non-crystalline Fe₇₂P₇Si₁₄Ta₇; r²SCAN (remark: a learned potential made the glass; some cells are partly ordered); harmonic heat capacity (500 K): 0.407 J/(g K); harmonic heat capacity (600 K): 0.412 J/(g K)
Hf₀.₅₄Si₀.₂₄Ti₀.₁₁Zr₀.₁₁O₂ glass; r2SCAN+rVV10 (remark: a learned potential made the glass); harmonic heat capacity (500 K): 0.429 J/(g K); harmonic heat capacity (600 K): 0.447 J/(g K)